DFT results

With DFT-r2SCAN, we obtain for Ca2YSnN (space group P4/mmm, No. 123) an Y 4d orbital occupancy per atom of 1.8, a centre of gravity of the occupied Y 4d states with respect to the Fermi energy of -2.32 eV, a Sn 5s orbital occupancy per atom of 1.5, a centre of gravity of the occupied Sn 5s states with respect to the Fermi energy of -7.17 eV, a Sn 5p orbital occupancy per atom of 4.0 and a centre of gravity of the occupied Sn 5p states with respect to the Fermi energy of -1.66 eV. With DFT-r2SCAN, we obtain for NASICON-type LiTi2(PO4)3 a Ti 3d orbital occupancy per atom of 1.9, a barycentre of the filled part of the Ti 3d band referenced to the valence band edge E_v of -4.11 eV, a P 3p orbital occupancy per atom of 1.0, a barycentre of the filled part of the P 3p band referenced to the valence band edge E_v of -5.36 eV, an O 2p orbital occupancy per atom of 5.0 and a barycentre of the filled part of the O 2p band referenced to the valence band edge E_v of -3.05 eV. With DFT-r2SCAN, we obtain for Ba3Ti4Nb4O21 (space group C2/c, No. 15) a Ba 5p orbital occupancy per atom of 5.9, a barycentre of the filled part of the Ba 5p band referenced to the valence band edge E_v of -10.34 eV, a Ti 3d orbital occupancy per atom of 1.9, a barycentre of the filled part of the Ti 3d band referenced to the valence band edge E_v of -3.12 eV, a Nb 4d orbital occupancy per atom of 2.5 and a barycentre of the filled part of the Nb 4d band referenced to the valence band edge E_v of -3.66 eV. Calculations on WO3 (space group P21/c) with DFT-r2SCAN yield a W 5d orbital occupancy per atom of 3.0, a barycentre of the filled part of the W 5d band referenced to the valence band edge E_v of -4.47 eV, an O 2p orbital occupancy per atom of 4.8 and a barycentre of the filled part of the O 2p band referenced to the valence band edge E_v of -2.79 eV. Calculations on Y2InC (space group R-3m, No. 166) with DFT-r2SCAN yield an Y 4d orbital occupancy per atom of 1.8, an In 5s orbital occupancy per atom of 1.3, a centre of gravity of the occupied In 5s states with respect to the Fermi energy of -4.83 eV, an In 5p orbital occupancy per atom of 2.1, a centre of gravity of the occupied In 5p states with respect to the Fermi energy of -1.41 eV and a C 2p orbital occupancy per atom of 3.4. With DFT-r2SCAN, we obtain for Mg2InIrO6 (space group R3, No. 146) an In 5s orbital occupancy per atom of 0.6, a barycentre of the filled part of the In 5s band referenced to the valence band edge E_v of -6.19 eV, an In 5p orbital occupancy per atom of 0.7, a barycentre of the filled part of the In 5p band referenced to the valence band edge E_v of -4.81 eV, an Ir 5d orbital occupancy per atom of 6.3 and a barycentre of the filled part of the Ir 5d band referenced to the valence band edge E_v of -4.32 eV. With DFT-r2SCAN, we obtain for Ba5LaPt4 (space group C2/m, No. 12) a Ba 5p orbital occupancy per atom of 6.0, a centre of gravity of the occupied Ba 5p states with respect to the Fermi energy of -14.04 eV, a La 5d orbital occupancy per atom of 2.0, a centre of gravity of the occupied La 5d states with respect to the Fermi energy of -2.86 eV, a La 4f orbital occupancy per atom of 0.2 and a centre of gravity of the occupied La 4f states with respect to the Fermi energy of -2.49 eV. With r2SCAN+U, we obtain for FeSnIrO6 (space group P-31c, No. 163) a Fe 3d orbital occupancy per atom of 5.6, a centre of gravity of the occupied Fe 3d states with respect to the Fermi energy of -6.96 eV, a Sn 5s orbital occupancy per atom of 0.6, a centre of gravity of the occupied Sn 5s states with respect to the Fermi energy of -7.23 eV, a Sn 5p orbital occupancy per atom of 0.8 and a centre of gravity of the occupied Sn 5p states with respect to the Fermi energy of -5.47 eV. With DFT-r2SCAN, we obtain for CuMn4AlSe8 (space group F-43m, No. 216) a Cu 3d orbital occupancy per atom of 9.6, a centre of gravity of the occupied Cu 3d states with respect to the Fermi energy of -2.53 eV, a Mn 3d orbital occupancy per atom of 5.3, a centre of gravity of the occupied Mn 3d states with respect to the Fermi energy of -3.54 eV, an Al 3p orbital occupancy per atom of 1.6 and a Se 4p orbital occupancy per atom of 4.8. Calculations on ordered Ba0.5Sr0.5S (space group R3m, No. 160) with r2SCAN+rVV10 yield a Ba 5p orbital occupancy per atom of 6.0, a barycentre of the filled part of the Ba 5p band referenced to the valence band edge E_v of -11.97 eV, a S 3p orbital occupancy per atom of 5.5 and a barycentre of the filled part of the S 3p band referenced to the valence band edge E_v of -1.06 eV. Calculations on ordered TiFeCoGa0.5Al0.5 (space group P-4m2, No. 115) with DFT-r2SCAN yield a Ga 4s orbital occupancy per atom of 1.2, a barycentre of the filled part of the Ga 4s band referenced to the valence band edge E_v of -7.73 eV, a Ga 4p orbital occupancy per atom of 2.7, a barycentre of the filled part of the Ga 4p band referenced to the valence band edge E_v of -3.64 eV, an Al 3p orbital occupancy per atom of 2.6 and a barycentre of the filled part of the Al 3p band referenced to the valence band edge E_v of -3.48 eV. With r2SCAN+U, we obtain for Ca3ZnMnO6 (space group R-3c, No. 167) a Zn 3d orbital occupancy per atom of 10, a barycentre of the filled part of the Zn 3d band referenced to the valence band edge E_v of -4.71 eV, a Mn 3d orbital occupancy per atom of 4.8, a barycentre of the filled part of the Mn 3d band referenced to the valence band edge E_v of -3.61 eV, an O 2p orbital occupancy per atom of 5.2 and a barycentre of the filled part of the O 2p band referenced to the valence band edge E_v of -2.03 eV. Calculations on LaMgPd4Sb2 (space group R-3m) with DFT-r2SCAN yield a La 5d orbital occupancy per atom of 2.1, a centre of gravity of the occupied La 5d states with respect to the Fermi energy of -2.36 eV, a La 4f orbital occupancy per atom of 0.2, a centre of gravity of the occupied La 4f states with respect to the Fermi energy of -1.88 eV, a Pd 4d orbital occupancy per atom of 9.5 and a centre of gravity of the occupied Pd 4d states with respect to the Fermi energy of -3.19 eV. Calculations on MgMn2Si4O12 (space group C2, No. 5) with r2SCAN+U yield a Mn 3d orbital occupancy per atom of 4.9, a barycentre of the filled part of the Mn 3d band referenced to the valence band edge E_v of -3.65 eV, a Si 3p orbital occupancy per atom of 0.9, a barycentre of the filled part of the Si 3p band referenced to the valence band edge E_v of -5.62 eV, an O 2p orbital occupancy per atom of 5.2 and a barycentre of the filled part of the O 2p band referenced to the valence band edge E_v of -3.86 eV. With DFT-r2SCAN, we obtain for Sc3CoRu2Sn3 (space group P-62m, No. 189) a Sn 5s orbital occupancy per atom of 1.4, a centre of gravity of the occupied Sn 5s states with respect to the Fermi energy of -7.91 eV, a Sn 5p orbital occupancy per atom of 2.9 and a centre of gravity of the occupied Sn 5p states with respect to the Fermi energy of -3.15 eV. Calculations on Sc3Rh2IrSn3 (space group P-62m, No. 189) with DFT-r2SCAN yield a Sc 3d orbital occupancy per atom of 1.8, a centre of gravity of the occupied Sc 3d states with respect to the Fermi energy of -2.04 eV, a Rh 4d orbital occupancy per atom of 8.5, a centre of gravity of the occupied Rh 4d states with respect to the Fermi energy of -2.30 eV, an Ir 5d orbital occupancy per atom of 8.2 and a centre of gravity of the occupied Ir 5d states with respect to the Fermi energy of -2.85 eV. With r2SCAN+rVV10, we obtain for C2H10CeCl3O3 (space group P-1, No. 2) a Ce 5d orbital occupancy per atom of 1.2, a barycentre of the filled part of the Ce 5d band referenced to the valence band edge E_v of -4.70 eV, a Ce 4f orbital occupancy per atom of 1.2, a barycentre of the filled part of the Ce 4f band referenced to the valence band edge E_v of -0.30 eV, a H 1s orbital occupancy per atom of 0.5 and a barycentre of the filled part of the H 1s band referenced to the valence band edge E_v of -6.85 eV. With DFT-r2SCAN, we obtain for Pd6InSb2 (space group P-62m, No. 189) a Sb 5s orbital occupancy per atom of 1.6, a centre of gravity of the occupied Sb 5s states with respect to the Fermi energy of -10.18 eV, a Sb 5p orbital occupancy per atom of 3.2 and a centre of gravity of the occupied Sb 5p states with respect to the Fermi energy of -4.47 eV. With DFT-r2SCAN, we obtain for CaGaTeO6 (space group P-31c, No. 163) a Ga 4s orbital occupancy per atom of 0.5, a centre of gravity of the occupied Ga 4s states with respect to the Fermi energy of -5.42 eV, a Ga 4p orbital occupancy per atom of 0.7, a centre of gravity of the occupied Ga 4p states with respect to the Fermi energy of -3.43 eV, a Te 5s orbital occupancy per atom of 0.7 and a centre of gravity of the occupied Te 5s states with respect to the Fermi energy of -8.87 eV. Calculations on RbSrScCl6 (space group P-31c) with r2SCAN+rVV10 yield a Rb 4p orbital occupancy per atom of 6.0, a barycentre of the filled part of the Rb 4p band referenced to the valence band edge E_v of -8.03 eV, a Sc 3d orbital occupancy per atom of 1.5, a Cl 3p orbital occupancy per atom of 5.6 and a barycentre of the filled part of the Cl 3p band referenced to the valence band edge E_v of -0.96 eV. Calculations on Y4AgTe2Se (space group P2/m, No. 10) with r2SCAN+rVV10 yield a Te 5p orbital occupancy per atom of 4.5, a centre of gravity of the occupied Te 5p states with respect to the Fermi energy of -4.16 eV, a Se 4p orbital occupancy per atom of 4.6 and a centre of gravity of the occupied Se 4p states with respect to the Fermi energy of -4.87 eV. Calculations on Y4RhIn (space group F-43m, No. 216) with DFT-r2SCAN yield an Y 4d orbital occupancy per atom of 2.0, a centre of gravity of the occupied Y 4d states with respect to the Fermi energy of -1.55 eV, a Rh 4d orbital occupancy per atom of 8.4, a centre of gravity of the occupied Rh 4d states with respect to the Fermi energy of -2.65 eV, an In 5s orbital occupancy per atom of 1.1 and a centre of gravity of the occupied In 5s states with respect to the Fermi energy of -5.75 eV. With r2SCAN+rVV10, we obtain for C6H2ClLi2N9 (space group P1) a Cl 3p orbital occupancy per atom of 5.7 and a barycentre of the filled part of the Cl 3p band referenced to the valence band edge E_v of -2.26 eV. Calculations on MgNbRuIr (space group F-43m, No. 216) with DFT-r2SCAN yield a Nb 4d orbital occupancy per atom of 4.2, a centre of gravity of the occupied Nb 4d states with respect to the Fermi energy of -3.70 eV, a Ru 4d orbital occupancy per atom of 7.5, a centre of gravity of the occupied Ru 4d states with respect to the Fermi energy of -2.86 eV, an Ir 5d orbital occupancy per atom of 8.1 and a centre of gravity of the occupied Ir 5d states with respect to the Fermi energy of -3.75 eV. With r2SCAN+U+rVV10, we obtain for Ca4Cu3Am2O8Cl4 (space group I4/mmm) an O 2p orbital occupancy per atom of 5.1, a centre of gravity of the occupied O 2p states with respect to the Fermi energy of -4.13 eV, a Cl 3p orbital occupancy per atom of 5.7 and a centre of gravity of the occupied Cl 3p states with respect to the Fermi energy of -4.76 eV. Calculations on CsNa2SbO4 (space group I-42m, No. 121) with DFT-r2SCAN yield a Cs 5p orbital occupancy per atom of 5.9, a barycentre of the filled part of the Cs 5p band referenced to the valence band edge E_v of -6.00 eV, a Sb 5s orbital occupancy per atom of 0.7, a barycentre of the filled part of the Sb 5s band referenced to the valence band edge E_v of -6.27 eV, a Sb 5p orbital occupancy per atom of 1.2 and a barycentre of the filled part of the Sb 5p band referenced to the valence band edge E_v of -2.83 eV. Calculations on Rb2PbW3O12 (space group R-3m, No. 166) with DFT-r2SCAN yield a W 5d orbital occupancy per atom of 3.0, a barycentre of the filled part of the W 5d band referenced to the valence band edge E_v of -4.18 eV, an O 2p orbital occupancy per atom of 4.9 and a barycentre of the filled part of the O 2p band referenced to the valence band edge E_v of -2.24 eV. Calculations on CsMnSbSe3 (space group Cmc2_1, No. 36) with r2SCAN+rVV10 yield a Cs 5p orbital occupancy per atom of 6.0, a barycentre of the filled part of the Cs 5p band referenced to the valence band edge E_v of -8.66 eV, a Mn 3d orbital occupancy per atom of 5.3, a barycentre of the filled part of the Mn 3d band referenced to the valence band edge E_v of -2.96 eV, a Sb 5s orbital occupancy per atom of 1.9 and a barycentre of the filled part of the Sb 5s band referenced to the valence band edge E_v of -8.39 eV. With r2SCAN+U, we obtain for CsRa2Ni2F9 (space group R3m) a Cs 5p orbital occupancy per atom of 5.9, a barycentre of the filled part of the Cs 5p band referenced to the valence band edge E_v of -5.01 eV, a Ni 3d orbital occupancy per atom of 8.2, a barycentre of the filled part of the Ni 3d band referenced to the valence band edge E_v of -1.52 eV, a F 2p orbital occupancy per atom of 5.8 and a barycentre of the filled part of the F 2p band referenced to the valence band edge E_v of -2.22 eV. Calculations on TlMg(SO4)2 (space group R-3, No. 148) with DFT-r2SCAN yield a Tl 6s orbital occupancy per atom of 1.5, a barycentre of the filled part of the Tl 6s band referenced to the valence band edge E_v of -2.88 eV, a Tl 6p orbital occupancy per atom of 0.6, a barycentre of the filled part of the Tl 6p band referenced to the valence band edge E_v of -3.89 eV, a S 3p orbital occupancy per atom of 1.2 and a barycentre of the filled part of the S 3p band referenced to the valence band edge E_v of -6.28 eV. With DFT-r2SCAN, we obtain for K2CaCeF8 (space group I-4m2, No. 119) a K 3p orbital occupancy per atom of 6.0, a barycentre of the filled part of the K 3p band referenced to the valence band edge E_v of -8.72 eV, a Ce 5d orbital occupancy per atom of 1.1, a barycentre of the filled part of the Ce 5d band referenced to the valence band edge E_v of -2.21 eV, a Ce 4f orbital occupancy per atom of 0.8 and a barycentre of the filled part of the Ce 4f band referenced to the valence band edge E_v of -1.11 eV. With DFT-r2SCAN, we obtain for ordered Ba0.125Sr0.375Ca0.5 (space group Immm, No. 71) a Ba 5p orbital occupancy per atom of 6.0 and a centre of gravity of the occupied Ba 5p states with respect to the Fermi energy of -14.58 eV.